compound  space group  system  experiment  functional  remark  result
Zn9Co2La3  Immm  -  -  r2SCAN meta-GGA  -  states at the Fermi level per eV per atom of its element (La 5d) 1.31; states at the Fermi level per eV per atom of its element (La 4f) 0.12; states at the Fermi level per eV per atom of its element (Co 3d) 0.64; states at the Fermi level per eV per atom of its element (Zn 3d) 0.012
LiAg2UCl8  P2/m  -  -  r²SCAN+rVV10  -  theoretical band gap 0.89 eV
PdK2RbF5(110) surface  P4/mbm  half a layer of Rb2F2 termination above K  -  r2SCAN meta-GGA  -  filled surface states above valence top 0.27 eV; empty surface states below conduction bottom 0.12 eV; tensile surface stress averaged over directions 0.2 N/m
LiNbO3-type TiZnO3  -  p-type transport  -  r²SCAN + spin-orbit coupling  -  Seebeck coefficient at 300 K (doping 1e+18 per cm³) 683 μV/K; Seebeck coefficient at 300 K (doping 1e+19 per cm³) 486 μV/K; Seebeck coefficient at 300 K (doping 1e+20 per cm³) 293 μV/K; Seebeck coefficient at 300 K (doping 1e+21 per cm³) 133 μV/K
PuAcRb2Te4  P2/m  -  -  HSE06 hybrid DFT  -  theoretical band gap 2.20 eV
InHg2CuSe4  I-42m  -  -  DFT (PBEsol)  -  formation energy -0.31 eV/atom
1T-SnSe2  P-3m1  -  a = 3.81, c = 6.14 Å (single crystal)  HSE06+D3  -  lattice constant a 3.813 Å; lattice constant c 6.339 Å
BiInSr4  Pmmn  -  -  r2SCAN meta-GGA  -  sunlight absorbed by an opaque piece 54 %; daylight through a 10 nm film 38 %; width of hyperbolic range 0.00 eV; mean interband ε2 from 800 to 2500 nm 18
AlPdPtMg  F-43m  -  -  r2SCAN meta-GGA  -  phonon-limited resistivity at 300 K 6.7 μΩ cm
Al4PAsSb2  Cm  ε_[001] = -3%, uniaxial  -  DFT (PBEsol)  -  mean electron effective mass 0.37 m_e
Mg2BaSb2  Fddd  -  Mg2BaSb2 (Al2CaSi2 type, P-3m1): density 4.47 g/cm³ (X-ray density)  r2SCAN meta-GGA  -  density 4.283 g/cm³; mean distance to the nearest neighbour 2.944 Å; lattice constant a 9.562 Å; lattice constant b 11.80 Å; lattice constant c 11.80 Å; mean distance from the Sb site to its 4 nearest neighbours 2.854 Å
huntite-type YGa3B4O12  R32  temperature: 600 K  -  r2SCAN meta-GGA  -  lattice thermal conductivity within one 100 nm grain (a) 2.5 W/(m K); lattice thermal conductivity within one 100 nm grain (b) 2.5 W/(m K); lattice thermal conductivity within one 100 nm grain (c) 2.9 W/(m K)
ReSnSe4  C2/m  -  -  rVV10  -  volume 24.5 Å³/atom
C2/m CuAl(001) on I-42d AgGaS2(101)  -  -  -  r²SCAN+rVV10  -  shortest distance across 2.26 Å; interface dipole -0.25 eV
CsYSeO3Cl2  P21/c  -  -  HSE06 hybrid DFT  -  electronic permittivity 2.68; refractive index 1.64; birefringence 0.076; reflectance below the gap 0.058; electronic polarisability 16.9 Å³ per formula unit
Ni4Zn3Sb2O12(001) surface  C2/c  -  -  r²SCAN+U  -  surface ionization energy 5.46 eV
AuKO2  Cmcm  -  -  r2SCAN meta-GGA  -  electron density of states mass 2.5 m_e; effective density of conduction states at 300 K 9.9e+19 per cm³; distance to the next conduction band 0.00 eV; hole mass 2.7 m_e; hole density of states mass 5.1 m_e; effective density of valence states at 300 K 2.9e+20 per cm³
tetragonal AlGaAs2(112) [zincblende (110)]/rhombohedral Ga7Te10(01-12) interface  -  -  -  r²SCAN+rVV10 with HSE06 band edges  -  valence offset (film less substrate) -0.301 eV; conduction offset (film less substrate) -0.0387 eV
Fe6Ge2B  P-62m  -  -  r2SCAN meta-GGA  -  resistivity times mean free path along worst axis 20.0 ×10⁻¹⁶ Ω m²; spin polarisation of current 61 %
Bi4Ge3O12  I-43d  p-type transport  -  r²SCAN + spin-orbit coupling  -  Seebeck coefficient at 300 K (doping 1e+18 per cm³) 662 μV/K; Seebeck coefficient at 300 K (doping 1e+19 per cm³) 464 μV/K; Seebeck coefficient at 300 K (doping 1e+20 per cm³) 270 μV/K; Seebeck coefficient at 300 K (doping 1e+21 per cm³) 99 μV/K
CaCrP2O8  C2/m  -  -  r²SCAN+U  -  bulk over shear modulus 1.47; longitudinal sound speed 7.03 km/s; transverse sound speed 4.20 km/s; mean sound speed 4.64 km/s; Debye temperature 609 K; minimum lattice thermal conductivity 1.7 W/(m K)
Hf3SnO8  P2  Fe on Hf's site, site 1c at 0.5 0.5 0  -  HSE06 hybrid DFT  further charges may be stable  transition level above valence band (+2/+1) 0.26 eV; transition level below conduction band (+2/+1) 5.25 eV; transition level above valence band (+1/0) 0.83 eV; transition level below conduction band (+1/0) 4.68 eV; transition level above valence band (0/-1) 0.92 eV; transition level below conduction band (0/-1) 4.59 eV
Lu2Si2O7  P21/c  -  -  HSE06 hybrid DFT  -  net magnetic moment 0.00 μB/atom
YMg3Pd  P21/m  -  -  r2SCAN meta-GGA  -  volume 22.3 Å³/atom
AuLaS2  Pbcm  chlorine on the sulfur site (5-fold site), 1 out of 16  -  r2SCAN meta-GGA  -  substitution energy 0.42 eV
SrCu2B2O6  I-42m  -  -  r2SCAN meta-GGA  -  mean Bader basin volume (Sr) 16.8 Å³; mean Bader basin volume (Cu) 12.5 Å³; mean Bader basin volume (B) 1.6 Å³; mean Bader basin volume (O) 15.0 Å³
CuGe6Te7  R-3  -  -  r²SCAN+rVV10  -  formation energy -0.04 eV/atom
C7H3IN4  P21  at 1.5 GPa  -  GLLB-SC  -  hole mass (harmonic mean over directions) 1.812 m_e
Ba2SiSe4  P21/m  Al on Si's site  -  r²SCAN+rVV10 with HSE06 band edges  further charges may be stable  emission width at 300 K (electron capture at charge 0) 0.41 eV
Li4HgN2  R-3m  -  -  r2SCAN meta-GGA  -  density 5.545 g/cm³; mean distance to the nearest neighbour 2.040 Å; lattice constant a 3.594 Å; lattice constant c 20.58 Å; mean distance from the Hg site to its 2 nearest neighbours 2.092 Å
Rb5Br2Cl3  C2/m  -  -  r²SCAN+rVV10  -  mean electron effective mass 0.43 m_e
Sr4Hf3SnO12  P-1  Li on Sr's site, site 2i at 0.01 0.52 0.25, in the growth that favours it most  -  r²SCAN with HSE06 band edges  -  formation energy with Fermi level at valence band top (charge +1) 1.85 eV; formation energy with Fermi level at valence band top (charge 0) 2.26 eV; formation energy with Fermi level at valence band top (charge -1) 3.21 eV